Calculated properties

When FeSi₂ (space group I4/mmm) is calculated with GGA-PBEsol (remark: another spin order may be lower), the net moment is 0.52 μB per formula unit.
When K2FeGe3Se8 (space group P21) is calculated with B3LYP (remark: it relaxed far from the starting structure), the net moment is 0.00 μB per formula unit.
We ran HSEsol on In₂AlN₃ (space group Cmc2₁) and found that its net moment is 0.00 μB per formula unit.
We ran r²SCAN on Cs3Li3As2 (space group P-62m) and found that its net moment is 0.00 μB per formula unit.
When Na₂MnGe₂Se₆ (space group I4/mcm) is calculated with PBE+U (remark: in its own antiferromagnetic order), the net moment is 0.00 μB per formula unit.
We ran r²SCAN on Ni2RhAl3 (space group P-3m1) and found that its net moment is 0.00 μB per formula unit.
We ran GGA-PBEsol on Sc₂V₅Fe₄Ni₂Sb₇ (space group I-4m2) (remark: the magnetic order is undecided) and found that its net moment is 1.07 μB per formula unit.
We ran r2SCAN+rVV10 on Al₂CS (space group P-3m1) and found that its net moment is 0.00 μB per formula unit.